Within r2SCAN meta-GGA, Y3Pd (#62) is found to have a magnetic moment of 0.7 μB/formula unit.
Within r2SCAN meta-GGA, MgHgAs4 (#22) is found to have a magnetic moment of 0.00 μB/formula unit.
U2Pt2Sn (P4/mbm) was studied in rVV10 (remark: other calculations of this phase find no net moment), where its magnetic moment equals 4.31 μB per formula unit.
Fe6BSi2 (#189) was studied in r2SCAN meta-GGA, where its total spin moment equals 13.38 μB/formula unit.
Within r2SCAN+rVV10, CuPdF4 (#14) is found to have a total magnetic moment per formula unit of 1.00 μB.
Within HSE06 hybrid DFT, MnAl2Ge (#63) (remark: other calculations of this phase find no net moment) is found to have a total magnetization of 1.40 μB per formula unit.
NaWF7 (R3) was studied in r2SCAN meta-GGA, where its magnetic moment equals 0.00 μB per formula unit.
Within r2SCAN meta-GGA, MnTiN2 (#164) is found to have a total spin moment of 0.00 μB per formula unit.
Ca2Pt2Ga (#15) was studied in r2SCAN meta-GGA, where its magnetic moment per formula unit equals 0.00 μB.
Ni2PdO4 (#65) was studied in HISS, where its total spin moment equals 0.00 μB/formula unit.
Within r2SCAN meta-GGA, TlPoF5 (#1) is found to have a magnetic moment per formula unit of 0.00 μB.
Within DFT (PBEsol), Sc2Hf5N8 (I4/mmm) is found to have a magnetic moment per formula unit of 0.00 μB.
Mg4V2O9 (#165) was studied in r2SCAN meta-GGA, where its total magnetic moment per formula unit equals 0.00 μB.
Si2Se (#63) was studied in r2SCANh, where its net moment equals 0.00 μB/formula unit.
Within DFT-LDA, VMo3S2Se6 (P3m1) is found to have a total spin moment of 0.45 μB per formula unit.
Within r2SCAN+rVV10, YBCl (P-3m1) is found to have a magnetic moment per formula unit of 0.15 μB.
Within r2SCAN meta-GGA, BaHgIn2P2 (#166) is found to have a total magnetic moment of 0.00 μB per formula unit.
tetragonal Na3SbS4 (P-421c) was studied in r2SCAN+rVV10, where its total magnetic moment per formula unit equals 0.00 μB.
Mn2PtNi (#47) was studied in LDA (VWN) (remark: other calculations of this phase find no net moment), where its total magnetization per formula unit equals 8.46 μ_B.
GdSi3 (#221) was studied in r2SCAN meta-GGA, where its net moment per formula unit equals 0.00 μB.
Within HSEsol, Mg2ZnN2 (I4/mmm) is found to have a net magnetic moment of 0.00 μB/formula unit.
Within DFT (PBE), PtFe3SiS2 (R-3m) (remark: another spin order may be lower) is found to have a total magnetic moment per formula unit of 5.73 μB.
Within r2SCAN meta-GGA, Ca3V2O8 (calcium orthovanadate) (#15) is found to have a total magnetic moment of 0.00 μB per formula unit.
Ni3PdAg (#15) was studied in r2SCAN meta-GGA (remark: another spin order may be lower), where its magnetic moment per formula unit equals 2.49 μB.